Formula, Symmetry, Theory, Permittivity at 633 nm (ε1), Permittivity at 633 nm (ε2)
PuIn, "P4/mmm, #123", r²SCAN, -2.7, 23
CoIrGe₄, "P4/mmm, #123", r²SCAN, -3.3, 16
Ba₂PdPtGa₆, "R3̄m, #166", r²SCAN, -1.8, 31
NiAs-type chromium(II) telluride, "P6₃/mmc, #194", r²SCAN, 1.0, 4.1
La₃RhNTe, "P2₁/m, #11", r2SCAN+rVV10, 10, 6.9
Ca₂Cu₁₅Zn₂, "R3̄m, #166", r²SCAN, -12, 8.8
MgNiZn, "Imma, #74", r²SCAN, -2.1, 16
Co₂Al₂Si, "P3̄m1, #164", r²SCAN, 1.8, 12
Y2HfIr4Ge3, P-4m2, r²SCAN, 7.3, 15
La2Co4GaAl, P-3m1, r²SCAN, -6.8, 17
ordered Ta₀.₅Nb₀.₅Se₂, "P6̄m2, #187", r2SCAN+rVV10, 10, 5.1
Ho₅S₇, "C2/m, #12", r²SCAN, 4.2, 1.4
PdZn3Al12, P4/mmm, r²SCAN, -31, 32
TaRhPd, "Cmcm, #63", r²SCAN, 16, 26
Y₆GeAs₂Se₃, "C2/m, #12", r²SCAN, 6.0, 6.0
Zr4AlC2P, P-6m2, r²SCAN, 6.2, 16
Fe2Rh3Zn, P4/mmm, r²SCAN, 6.6, 34
Mg₂TiRh₄In, "P4/mmm, #123", r²SCAN, 5.2, 22
Ag₄Au₄In, "I4/mmm, #139", r²SCAN, -17, 4.2
SrLa4Pd4, I4/m, r²SCAN, -4.3, 9.6
Sr₂Ni₃PtGe₄, "P4̄m2, #115", r²SCAN, -6.8, 11
Ca3AgAu2, P4/mmm, r²SCAN, -4.1, 6.7
La2NiCuCd4, Amm2, r²SCAN, 0.19, 31
Ag₈In₂Ga, "C2/m, #12", r²SCAN, -17, 13
Ni3Cu4Zn2, C2/m, r²SCAN, -7.6, 17
Ba₂Pd₄Ge₃Bi, "P4̄m2, #115", r²SCAN, -9.8, 14
Ti₅W, "P6̄2m, #189", r²SCAN, -5.4, 28
VFe6Sn, P4/mmm, r²SCAN, 1.8, 22
ScMg₈Pt₆, "R3̄, #148", r²SCAN, -4.2, 13
Mg₃Au₃Al₂, "P6₃/mcm, #193", r²SCAN, -19, 21
L10 martensite Ni₂FeGa, -, r²SCAN, 4.2, 22
YAg2Sn2, I4/mmm, r²SCAN, -1.3, 18